Calculated properties

[MACE-MPA-0 (machine-learned potential)] Ba2Cd2As2O (space group I4/mmm): unit cell volume (Z = 2) = 367.8 Å³
[AM05] Ti3GeC2 (space group P6_3/mmc): volume of the conventional unit cell (Z = 2) = 143.5 Å³
[DFT (r2SCAN)] TiNbC2 (space group P-6m2): unit-cell volume = 50.52 Å³, number of formula units Z = 1
[WC] aluminum diboride (AlB2) (space group P6/mmm): unit cell volume = 25.70 Å³, number of formula units Z = 1
[r2SCAN+rVV10] NaSc2Mg2B6 (space group P-6m2): volume of the unit cell = 138.5 Å³, number of atoms in the cell = 11
[BEEF-vdW] PdAuCuSn2 (space group P3m1): volume of the unit cell = 100.7 Å³, number of formula units Z = 1, volume per atom = 20.14 Å³
[PET-OMat-S (machine-learned potential)] Rb2VCS (space group P-6m2): unit cell volume (Z = 1) = 123.2 Å³, volume per atom = 24.65 Å³
[DFT (r2SCAN)] Mg4PtO6 (space group C2/m): unit cell volume (44 atoms) = 457.2 Å³
[PBE+D3(BJ)] ScVSe2Te2 (space group P-6m2): unit cell volume = 141.4 Å³, number of formula units Z = 1, volume per atom = 23.56 Å³
[DFT (PBEsol)] HfPt2P2 (space group P-3m1): volume of the conventional unit cell = 81.77 Å³, number of formula units Z = 1
[DFT (LDA)] C54 TiSi2 (space group Fddd): unit cell volume (Z = 8) = 324.8 Å³, volume per atom = 13.54 Å³
[r2SCAN+rVV10] SrZnSnSe4 (space group Ama2): unit-cell volume (28 atoms) = 776.7 Å³
[DFT (r2SCAN)] Sr2SSe (space group R-3m): conventional cell volume (hexagonal axes) = 350.9 Å³, number of atoms in the cell = 12, volume per atom = 29.24 Å³
[SevenNet-0 (machine-learned potential)] SnHg3S4 (space group Pmm2): conventional cell volume (Z = 1) = 229.2 Å³, volume per atom = 28.65 Å³
[PBE+U] MgNi3Ir4O12 (space group Im-3): cell volume = 431.2 Å³, number of formula units Z = 2
[DFT (r2SCAN)] RbAg2Te2 (space group I4/mmm): unit cell volume (Z = 2) = 311.4 Å³